Simulation summary

We ran PBEsol on NaSbN2 (R-3m) and found that its linear thermal expansion coefficient parallel to the c axis at 300 K is 18.28 ×10⁻⁶ K⁻¹ and its entropy at 298.15 K is 75.44 J/(mol K).